| Formula | Space group | System | Theory | Remark | Result | lab value |
|---|---|---|---|---|---|---|
| Ra$_{2}$BiI | #166 | - | r2SCAN shifted to the HSE06 gap with spin–orbit coupling | - | computed absorption onset energy minus bandgap 0.10 eV; direct absorption edge (α = 10 μm⁻¹) 1.73 eV; 589 nm absorption coefficient due to k-conserving transitions 14 per μm; ideal solar cell efficiency η (thickness L = 0.5 μm, direct absorption) 28.3 % | - |
| aragonite CaCO$_{3}$ | #62 | vacancy on the O sublattice, crystallographic site 8d, x/a = 0.09, y/b = 0.03, z/c = 0.82 | r2SCAN with HSE06 band edges | - | number of unpaired electrons per defect of charge +2 0.00; number of unpaired electrons per defect of charge +1 1; number of unpaired electrons per defect of charge 0 0.00; number of unpaired electrons per defect of charge -1 1; number of unpaired electrons per defect of charge -2 0.00 | - |
| GeSiS$_{3}$ | #14 | temp. 600 K | r2SCAN+rVV10 | - | third- to second-order force ratio F$_{3}$/F$_{2}$ in percent at classical thermal displacements 23; 100 × τ$_{4ph}$⁻¹/τ$_{total}$⁻¹ for heat-carrying modes 20; wave-like tunneling share of κ$_{L}$ in percent 19 | - |
| In$_{2}$Te$_{3}$ | #109 | electron carriers | r2SCAN with spin–orbit coupling | - | thermopower S with 1e+18 carriers/cm³ at 900 K -665 uV/K; thermopower S with 1e+19 carriers/cm³ at 900 K -468 uV/K; thermopower S with 1e+20 carriers/cm³ at 900 K -274 uV/K; thermopower S with 1e+21 carriers/cm³ at 900 K -98 uV/K | - |
| R-Nb$_{2}$O$_{5}$ | #12 | Nb self-interstitial | hybrid DFT (HSE06) | - | ZPL energy for hole capture by the +4 charge state 2.57 eV; structural relaxation energy after a defect of charge +4 captures a hole 1.17 eV; average vibrational quantum for hole capture by a center of charge +4 81 meV; classical activation energy for non-radiative capture of a hole by the defect with charge +4 0.41 eV; luminescence band maximum for radiative capture of a hole by the defect with charge +4 1.40 eV; emission linewidth at room temperature for hole capture by the +4 charge state 0.76 eV | - |
| MgCd$_{2}$S$_{2}$Se | #1 | - | DFT (r2SCAN) | - | lowest zone-centre optic mode frequency (negative when imaginary) 57.12 cm-1 | - |
| ScPdAgAu | #119 | - | DFT (r2SCAN) | - | mean atomic volume 17.0 A^3/atom | - |
| hexagonal BaTiO$_{3}$ | - | - | DFT (r2SCAN) | has imaginary modes | ε$_{∞}$ 5.45; RI 2.33; birefringence 0.068; reflectivity below the band gap 0.160; electronic polarizability 9.42 Å³ per formula unit; maximum polar-mode LO frequency ω$_{LO}$ 715 cm-1 | refractive index 2.2 (hexagonal, mean index); BaTiO3 (P4mm): electronic permittivity 5.76 (square of refractive index), size of the birefringence 0.07 (single crystal) |